Within r²SCAN+rVV10, C28H20Cl2F10P2Pt (P-1, no. 2) is found to have an average Bader volume of Pt of 24.3 Å3, an average Bader volume of C of 10.4 Å3, an average Bader volume of P of 9.7 Å3, an average Bader volume of H of 6.5 Å3, an average Bader volume of Cl of 30.6 Å3 and an average Bader volume of F of 14.5 Å3.
O5Se2Zn (C2/c, no. 15) was studied in r2SCAN, where its average Bader volume of Zn equals 9.0 Å3, its average Bader volume of Se equals 14.5 Å3 and its average Bader volume of O equals 13.9 Å3.
Within r2SCAN, HfMgPdPt (F-43m, no. 216) is found to have an average Bader volume of Mg of 5.4 Å3, an average Bader volume of Hf of 13.1 Å3, an average Bader volume of Pd of 22.2 Å3 and an average Bader volume of Pt of 27.1 Å3.
Ruddlesden-Popper F7K3Ni2 was studied in r²SCAN+U, where its average Bader volume of K equals 18.2 Å3, its average Bader volume of Ni equals 8.5 Å3 and its average Bader volume of F equals 13.9 Å3.